r²SCAN run on tetragonal Tb2Re3Si5 [P4/mnc] finished: average volume per atom = 16.6 Å³ per atom
r²SCAN run on monoclinic Cd2Ge2As3P [C2], (101) slab finished: surface IP = 5.15 eV
HSE run on monoclinic Na2OsO5(O2) [P2_1] finished: calculated minimum direct band gap = 3.10 eV, calculated Eg (with SOC) = 2.96 eV
r²SCAN run on tetragonal BaAu2O2 [I4_1/amd] finished: average volume per atom = 19.1 Å³ per atom
r²SCAN run on tetragonal DyCoIn5 [P4/mmm] finished: formation energy = -0.31 eV per atom
r2SCAN+rVV10 with HSE06 band edges run on monoclinic MgZn2Te3 [Cc], vacancy on the Zn sublattice, site 4a at 0.0 0.25 0.5, in the growth that favours it most (remark: further charges may be stable) finished: defect formation energy at mid-gap = 0.68 eV
r2SCAN50 run on monoclinic PbMg2ZnSe4 [Pm] finished: calculated band gap Eg = 3.67 eV
r²SCAN run on tetragonal SrCaNi8Sn4 [I422] finished: electronic DOS in a window of about ±0.4 eV centered on the Fermi energy = 0.691 states/eV per atom
r²SCAN run on rhombohedral La5NS4 [R-3m] (remark: metallic, and in good metals electrons carry most of the heat) finished: bulk/shear modulus ratio = 2.03, speed of sound (longitudinal) = 5.10 km s⁻¹, transverse sound velocity = 2.78 km s⁻¹, average sound velocity = 3.10 km s⁻¹, TD = 320 K, κL,min = 0.71 W/mK
r²SCAN run on rhombohedral Sc4Pt2Ga [R-3m] finished: compression modulus = 108 GPa
r²SCAN run on rhombohedral Ba2AuAl6Si4 [R-3m] finished: average imaginary part of the interband relative permittivity (800–2500 nm) = 14
r2SCAN+U run on trigonal AcCoRhO6 [P312] finished: Ac-site Vzz = -25.4 ×10²¹ V/m², Ac quadrupolar asymmetry parameter ηQ = 0.00, O-site Vzz = 5.28 ×10²¹ V/m², O quadrupolar asymmetry parameter ηQ = 0.83, O quadrupolar coupling magnitude = 3.27 MHz, O NQR frequency ν_NQR (highest line) = 0.889 MHz
r2SCAN+rVV10 run on rhombohedral Ba2Hg6ScCr3Os4O24 [R-3] finished: shear modulus G = 77 GPa, Young modulus = 205 GPa
Meep, on r2SCAN run on rhombohedral Sr2FePdO6 [R-3] finished: wire-grid polarizer extinction ratio at 193 nm = 3.0 dB, wire-grid polarizer transmittance at 193 nm = 33 %
r²SCAN run on orthorhombic LiGaH4 [Cmcm] finished: average volume per atom = 11.2 Å³ per atom
r²SCAN run on orthorhombic SrPd2B2 [Fddd] finished: calculated density = 6.673 g/cm^3, average nearest-neighbor distance ⟨dNN⟩ = 2.304 Å, a-axis lattice constant = 6.277 Å, lattice parameter b = 10.03 Å, lattice parameter c = 10.19 Å, average Pd-site bond length (4 nearest neighbors) = 2.155 Å
r2SCAN+rVV10 run on orthorhombic Rb2Pt3CmS6 [Fmmm] finished: formation enthalpy with spin-orbit coupling = -1.113 eV per atom, DOS at EF with SOC = 0.22 per eV per atom
r²SCAN run on cubic Ti2MnPt [Fm-3m] finished: N(EF) = 0.99 per eV per atom
r2SCAN+rVV10 run on orthorhombic Sc2O2BrCl [Pmm2] finished: hole DOS effective mass = 3.9 m0, valence band effective density of states Nv at 300 K = 1.9e+20 per cm³, energy separation between the two highest valence bands = 0.70 eV
r²SCAN run on tetragonal Mn5As4 [I4/m] finished: calculated band gap Eg = 0.00 eV
HSEsol run on SrZnAsF, (100) thin film, about 8 Å thick, with Bi for the outermost As finished: electron affinity χ = 2.45 eV
Eliashberg theory (on r2SCAN's linear response, with PBEsol's spin-orbit correction) run on rhombohedral Lu4Mo5Re3 [R-3m], spin-orbit: if heavy finished: r2SCAN superconducting transition temperature from isotropic Eliashberg theory including any spin-orbit correction = 0.3 K, anisotropic Migdal–Eliashberg critical temperature Tc (r²SCAN, SOC-corrected where applicable) = 0.4 K, r2SCAN electron-phonon coupling constant λ including any spin-orbit correction = 0.40, r2SCAN logarithmically averaged phonon energy ħω_log, with the spin-orbit coupling correction if any = 15.3 meV, r2SCAN electronic specific heat coefficient γ, including any spin-orbit correction = 27.23 mJ/(mol K²), r2SCAN London penetration depth λL in the clean limit, including any SOC correction = 52 nm
rVV10 run on monoclinic C5H7N3O3 [P2_1/c], at 6 GPa finished: lowest optical phonon frequency at Γ (imaginary shown as negative) = 50.77 1/cm
HSE run on trigonal Li2HfAsP [P3m1] finished: calculated Eg (with SOC) = 0.00 eV
r²SCAN run on orthorhombic Ta2NbB4 [Immm] finished: N(EF) = 0.25 per eV per atom
r2SCAN+rVV10 and r2SCAN run on CsCl-type TlI [Pm-3m] finished: Fröhlich coupling constant α for electrons = 2.72, electron polaron binding energy Ep = 31 meV, Fröhlich coupling constant α for holes = 3.85, stabilisation energy of the hole polaron = 44 meV, mean energy of the longitudinal polar phonons = 11 meV
r2SCAN with HSE06 band edges run on Na8Ga2O7 [P21/c], Ga on Na's site, site 4e at -0.0 0.23 0.13 finished: unpaired-electron count n_unp at a net charge of +2 = 0.00, unpaired-electron count n_unp at a net charge of +1 = 1, unpaired-electron count n_unp at a net charge of 0 = 0.00
r2SCAN+rVV10 run on LiSbO2 [P21/c] finished: average Bader charge of Li = 0.90 e, average Bader charge of Sb = 1.83 e, average Bader charge of O = -1.36 e
r2SCAN+U+rVV10 run on orthorhombic FeOCl [Pmmn], at 600 K finished: κL ∥ a (within one 100 nm grain) = 4.8 W/mK, b-axis lattice thermal conductivity of a single 100 nm grain = 4.2 W/mK, grain-interior phonon thermal conductivity parallel to c at 100 nm grain size = 0.47 W/mK
r²SCAN run on tetragonal SrCu2(BO3)2 [I-42m] finished: shear modulus G = 31.6 GPa, Young modulus = 83.7 GPa, Poisson's ratio (μ) = 0.32, calculated density = 4.08 g/cm^3, bulk modulus of elasticity = 60.9 GPa, universal elastic anisotropy (AU) = 11 [measured: density 4.1 g/cm³ (tetragonal)]
r²SCAN run on orthorhombic SrLa4Al4TiO15 [Cmmm] finished: C11 = 397 GPa, C12 = 83.7 GPa, C13 = 131 GPa, C22 = 403 GPa, C23 = 133 GPa, C33 = 357 GPa
r2SCAN with HSE06 band edges run on Mg/GaP(001) (remark: this method failed a lab check: a barrier's change between two contacts on one III–V crystal; this method failed a lab check: a barrier's change between two nitrides or other such compounds on Si or Ge) finished: barrier height ΦBn = 0.841 eV, barrier height ΦBp = 1.39 eV [measured: Mg on GaP: Schottky barrier for electrons 1.04 eV (300 K, n-type)]